{"compound": "CoAt2", "space_group": "I-42d", "method": "r²SCAN+rVV10", "valence-band hole effective mass within the ab plane [m₀]": 2.0, "hole effective mass along c [m₀]": 3.4}
{"compound": "VLiCs2F6", "space_group": "C2/m", "method": "r²SCAN+U", "hole effective mass along c [m₀]": 6.8}
{"compound": "ReGd2O5", "space_group": "P4/n", "method": "r2SCAN meta-GGA", "valence-band hole effective mass within the ab plane [m₀]": 3.5, "hole effective mass along c [m₀]": 1.8}
{"compound": "InBaNaS3", "space_group": "Cmcm", "method": "r²SCAN+rVV10", "hole eff. mass (a direction) [m₀]": 1.1, "hole effective mass along c [m₀]": 2.1, "hole effective mass along the b axis [m₀]": 3.1}